First-principles data

At the AM05 level, ZnBeB (F-43m) shows a unit-cell volume of 118.8 Å³, a number of atoms in the cell of 12 and a volume per atom of 9.897 Å³. According to PET-OMAD-S (machine-learned potential), HfGeSiN4 (Cc) has a unit-cell volume of 319.1 Å³ and a number of formula units Z of 4. At the r²SCAN+rVV10 level, ZrSbS4 (C2/m) shows a unit-cell volume of 281.2 Å³ and a number of formula units Z of 2. According to PBE+D3(BJ), selenium (Pbam) has a unit-cell volume of 87.78 Å³ and a number of atoms in the cell of 4.